Simulation summary

Task: estimate the DFT-r2SCAN result for Y11Au4In9 [Cmmm].
Answer: occupation n_4d per Y atom 2.1, mean energy of the filled yttrium 4d states measured from the Fermi level -2.27 eV, occupation n_5d per Au atom 9.5, mean energy of the filled gold 5d states measured from the Fermi level -5.43 eV, occupation n_5s per In atom 1.2 and mean energy of the filled indium 5s states measured from the Fermi level -5.86 eV

Q: What does DFT-r2SCAN give for YScPt2Sb2 [Pm]?
A: The occupation n_5s per Sb atom is 1.6, the occupied Sb 5s band centre relative to the VBM is -10.28 eV, the occupation n_5p per Sb atom is 3.7 and the occupied Sb 5p band centre relative to the VBM is -3.65 eV.